Calculated properties

CuF4K (space group P4/mbm, #127)
functional: r2SCAN+rVV10
unit cell volume: 161.5 Å³
number of formula units Z: 2

Al4CrRu5 (space group P4/mmm, #123)
functional: PET-OMat-S (machine-learned potential)
unit cell volume (10 atoms): 134.4 Å³

BaBi2LaPt2 (space group P-3m1, #164)
functional: SevenNet-0 (machine-learned potential)
unit cell volume (6 atoms): 177.3 Å³

InGa2Zn (space group P4/mmm)
functional: OFR2
unit cell volume: 77.05 Å³
number of formula units Z: 1

HfSi4Ti (space group F222, #22)
functional: MACE-MPA-0 (machine-learned potential)
unit cell volume: 363.7 Å³
number of formula units Z: 4

BiGa (space group Fm-3m, #225)
functional: rSCAN
unit cell volume: 210.8 Å³
number of atoms in the cell: 8

Br2SeSn2 (space group R-3m, #166)
functional: HSE06+D3
unit cell volume (hexagonal axes): 450.5 Å³
number of atoms in the cell: 15

dicalcium diborate (space group P-1, #2)
functional: r²SCAN
unit cell volume (Z = 1): 109.2 Å³

Cl7V2W (space group Cm, #8)
functional: r2SCAN+U
unit cell volume: 480.0 Å³
number of atoms in the cell: 20

Zr2NiSi4SbTe (space group P4/nmm)
functional: r²SCAN
unit cell volume (18 atoms): 337.9 Å³

tetragonal thallium monosulfide (space group I4/mcm, #140)
functional: GGA-PBE
unit cell volume: 446.1 Å³
number of formula units Z: 8
volume per atom: 27.88 Å³

C5Si3 (space group Cm, #8)
functional: r2SCAN+SOC
unit cell volume: 147.0 Å³
number of formula units Z: 2

B2ClK2NaO10Si3 (space group P1, #1)
functional: r²SCAN
unit cell volume (Z = 1): 257.4 Å³

NiPt (space group P2)
functional: MEAM (force field)
unit cell volume: 104.8 Å³
number of formula units Z: 4

anti-CdI2-type dititanium monoxide (space group P-3m1, #164)
functional: HISS
unit cell volume (3 atoms): 35.33 Å³

germanium (space group P-3m1, #164)
functional: r²SCAN
unit cell volume: 250.8 Å³
number of atoms in the cell: 11

MgMn4Te5 (space group C2221)
functional: r2SCAN+rVV10
unit cell volume (40 atoms): 983.2 Å³

IrSn2 (space group Fm-3m, #225)
functional: optB88-vdW
unit cell volume: 267.6 Å³
number of formula units Z: 4

211 MAX phase AlCZr2
functional: DFT-LDA
unit cell volume (8 atoms): 133.0 Å³
volume per atom: 16.62 Å³

Pd4SiGe3 (space group Pm)
functional: PET-OMAD-S (machine-learned potential)
unit cell volume: 123.9 Å³
number of formula units Z: 1
volume per atom: 15.49 Å³

AsBaFMg (space group P4/nmm, #129)
functional: PET-MAD-S 1.6 (machine-learned potential)
unit cell volume: 185.1 Å³
number of formula units Z: 2

Ge2PdPtV2 (space group Pmc21, #26)
functional: MACE-MPA-0 (machine-learned potential)
remark: not the ground state
unit cell volume (12 atoms): 178.2 Å³
volume per atom: 14.85 Å³

F3HSn (space group P21/c, #14)
functional: r2SCAN+rVV10
unit cell volume: 282.2 Å³
number of formula units Z: 4

L12 PdCu3 (space group Pm-3m)
functional: GGA-PBEsol
unit cell volume: 48.77 Å³
number of atoms in the cell: 4

LuCm(PO4)2 (space group I-4m2, #119)
functional: r²SCAN
unit cell volume (24 atoms): 293.3 Å³
volume per atom: 12.22 Å³

Ta5WCo4 (space group P4/mmm)
functional: HSE
unit cell volume (Z = 1): 145.0 Å³

Ba3O9OsY2 (space group P-3m1, #164)
functional: r²SCAN
unit cell volume (Z = 1): 230.9 Å³

InRb2Tl2 (space group Fmm2, #42)
functional: r2SCAN+rVV10
unit cell volume (40 atoms): 1518 Å³

Ge2NSc2Y2 (space group I4/mmm, #139)
functional: r²SCAN
unit cell volume: 280.3 Å³
number of atoms in the cell: 14
volume per atom: 20.02 Å³

Ba2C3CdN6 (space group C2/m, #12)
functional: PET-MAD-S 1.6 (machine-learned potential)
unit cell volume (Z = 2): 414.4 Å³

F6TaTl (space group R-3m, #166)
functional: DFT-LDA
unit cell volume (hexagonal axes): 357.0 Å³
number of formula units Z: 3

YWN3 (space group Ama2)
functional: r²SCAN
unit cell volume (Z = 4): 295.9 Å³